Calculated properties

Task: estimate the hybrid DFT (HSE06) result for Li2LaGaS4 (I-42m).
Answer: total magnetic moment per formula unit 0.00 μB

Task: estimate the HSEsol result for K2BrCl (R-3m).
Answer: total magnetic moment per formula unit 0.00 μB

Task: estimate the r²SCAN+rVV10 result for Pd3PbBi (P-6m2).
Answer: total magnetic moment per formula unit 0.00 μB

Q: What does DFT (r2SCAN) give for BeGeP2 (P-4m2)?
A: The total magnetic moment per formula unit is 0.00 μB.

Q: What does hybrid DFT (HSE06) give for Cs24Cr7NbO28 (P1) (remark: the magnetic order is undecided)?
A: The total magnetic moment per formula unit is 3.0 μB.

Q: What does DFT (r2SCAN) give for NaAmMo2O8 (I-4)?
A: The total magnetic moment per formula unit is 6.0 μB.

Task: estimate the DFT (r2SCAN) result for YPtSi3 (Cmmm).
Answer: total magnetic moment per formula unit 0.00 μB

Q: What does DFT (r2SCAN) give for Sr3Ni4Zn4 (I-43m)?
A: The total magnetic moment per formula unit is 0.00 μB.

Task: estimate the DFT (r2SCAN) result for Ni2CoGaSe4 (P1).
Answer: total magnetic moment per formula unit 0.00 μB

Task: estimate the DFT (r2SCAN) result for Lu2BeO4 (Pnma).
Answer: total magnetic moment per formula unit 0.00 μB

Task: estimate the DFT (r2SCAN) result for K2Li2GeO4 (P-1).
Answer: total magnetic moment per formula unit 0.00 μB

Q: What does r²SCAN+rVV10 give for PbTi2SnO6 (C2/m)?
A: The total magnetic moment per formula unit is 0.00 μB.

Task: estimate the DFT (r2SCAN) result for Ti2VC2 (C2/c).
Answer: total magnetic moment per formula unit 0.00 μB

Q: What does r²SCAN+rVV10 give for Tl2GeI4 (P21212)?
A: The total magnetic moment per formula unit is 0.00 μB.

Task: estimate the DFT (r2SCAN) result for ScPt2Si2 (Pbcm).
Answer: total magnetic moment per formula unit 0.00 μB

Task: estimate the DFT (r2SCAN) result for NaHF(BF4) (Pc).
Answer: total magnetic moment per formula unit 0.00 μB

Task: estimate the DFT-PBEsol result for Ti4AlC2P (P-6m2).
Answer: total magnetic moment per formula unit 0.00 μB

Task: estimate the r²SCAN+rVV10 result for PdGeTe4 (P2/m).
Answer: total magnetic moment per formula unit 0.00 μB

Task: estimate the DFT (r2SCAN) result for CsBaSr2Ge4 (Cmm2) (remark: the magnetic order is undecided).
Answer: total magnetic moment per formula unit 0.21 μB

Q: What does DFT (r2SCAN) give for Ag3CuSb3Se8 (R-3m)?
A: The total magnetic moment per formula unit is 1.27 μB.

Task: estimate the DFT (r2SCAN) result for Y3Ni2Al3O12 (Ia-3d).
Answer: total magnetic moment per formula unit 6.0 μB

Q: What does DFT (r2SCAN) give for Gd4PdTe4 (R3m)?
A: The total magnetic moment per formula unit is 0.04 μB.

Task: estimate the DFT (r2SCAN) result for EuMo2Si2C (P4/mmm).
Answer: total magnetic moment per formula unit 6.5 μB

Task: estimate the PBE+U result for Na2MnCl4 (Pbam) (remark: other calculations of this phase find no net moment).
Answer: total magnetic moment per formula unit 5.00 μB

Q: What does PBE+U give for Eu2RuRhGe2 (Pmc21) (remark: another spin order may be lower)?
A: The total magnetic moment per formula unit is 14.30 μB.

Task: estimate the DFT (r2SCAN) result for Na2LaNiAl21O35 (P-1).
Answer: total magnetic moment per formula unit 0.00 μB

Task: estimate the DFT-PBE result for CsAgCl4 (C2/c).
Answer: total magnetic moment per formula unit 0.00 μB

Task: estimate the r²SCAN+U result for Mo31O45(SeO3) (R3) (remark: the magnetic order is undecided).
Answer: total magnetic moment per formula unit 4.0 μB

Task: estimate the PBEsol+SOC result for CoS (P4/nmm).
Answer: total magnetic moment per formula unit 0.44 μB

Q: What does DFT (LDA) give for Ta2CrN3 (P-62m) (remark: another spin order may be lower)?
A: The total magnetic moment per formula unit is 1.47 μB.

Q: What does DFT-PBEsol give for GdCoPbSi2 (Aem2) (remark: another spin order may be lower)?
A: The total magnetic moment per formula unit is 6.90 μB.

Q: What does r²SCAN+rVV10 give for GaSn2Sb (P3m1)?
A: The total magnetic moment per formula unit is 0.00 μB.